Computed values

| Crystal | Space group | Method | Result |
|---|---|---|---|
| brownmillerite Sr2MnGaO5 | - | r²SCAN+U and HSE06 | stiffness coefficient c44 67.4 GPa; stiffness coefficient c55 66.6 GPa; stiffness coefficient c66 71.2 GPa |
| Sc2Co2Si | Immm | r2SCAN | stiffness coefficient c44 32.5 GPa; stiffness coefficient c55 52.7 GPa; stiffness coefficient c66 80.8 GPa |
| ThIr2Si2 | P4/nmm | r2SCAN | stiffness coefficient c11 319 GPa; stiffness coefficient c12 137 GPa; stiffness coefficient c13 152 GPa; stiffness coefficient c33 318 GPa; stiffness coefficient c44 103 GPa; stiffness coefficient c66 84.9 GPa |
| C20H20CoN2O8 | P-1 | r²SCAN+rVV10 | stiffness coefficient c45 -4.9 GPa; stiffness coefficient c46 -0.9 GPa; stiffness coefficient c56 0.0 GPa |
| Sc6MnIn2 | P-62m | r2SCAN | stiffness coefficient c11 118 GPa; stiffness coefficient c12 37.3 GPa; stiffness coefficient c13 49.4 GPa; stiffness coefficient c33 89.3 GPa; stiffness coefficient c44 45.3 GPa |
| LaAu8Al2 | P-1 | r2SCAN | stiffness coefficient c11 170 GPa; stiffness coefficient c12 95.8 GPa; stiffness coefficient c13 89.9 GPa; stiffness coefficient c22 157 GPa; stiffness coefficient c23 101 GPa; stiffness coefficient c33 148 GPa |
| BaCrF5 | P2_12_12_1 | r²SCAN+U and HSE06 | stiffness coefficient c11 55.7 GPa; stiffness coefficient c12 37.5 GPa; stiffness coefficient c13 29.7 GPa; stiffness coefficient c22 79.4 GPa; stiffness coefficient c23 37.6 GPa; stiffness coefficient c33 125 GPa |
| Fe9O10 | P-1 | r²SCAN+U | stiffness coefficient c24 11.5 GPa; stiffness coefficient c25 4.4 GPa; stiffness coefficient c26 5.3 GPa; stiffness coefficient c34 7.5 GPa; stiffness coefficient c35 -6.6 GPa; stiffness coefficient c36 4.6 GPa |